Mg4Sb3As5 in Cm
functional: r2SCAN+rVV10
heat of formation: -0.36 eV atom⁻¹

BaPdSi3 in I4mm
functional: WC
heat of formation: -0.56 eV atom⁻¹

Sn2Ge2Sb5 in P-3m1, spin polarization neglected
functional: r2SCAN+rVV10
heat of formation: 0.03 eV atom⁻¹

BiMgPuO6 in P-31c
functional: r²SCAN
heat of formation: -2.19 eV atom⁻¹

empressite (AgTe)
functional: r²SCAN
heat of formation: -0.06 eV atom⁻¹

Sn6PTe3Se2 in C2/m
functional: r2SCAN+rVV10
heat of formation: -0.27 eV atom⁻¹

ZrMnAu2 in P21/m
functional: r²SCAN
heat of formation: -0.43 eV atom⁻¹

NbTaAl6 in C2/m
functional: PBEsol
heat of formation: -0.38 eV atom⁻¹